Computed values

potassium hexafluoroarsenate in R-3m, Nd atom occupying a K lattice site (Nd_K) by r2SCAN with HSE06 band edges => non-4f unpaired-electron count for net charge +2 0.00, non-4f unpaired-electron count for net charge +1 1, non-4f unpaired-electron count for net charge 0 0.00
Mg8B5N10I in Imma, Ho atom occupying a Mg lattice site (Ho_Mg), 8i Wyckoff site with reduced coordinates (0.2, 0.25, 0.03) by r2SCAN with HSE06 band edges (remark: further charges may be stable) => non-4f unpaired-electron count for net charge +1 0.00, non-4f unpaired-electron count for net charge 0 1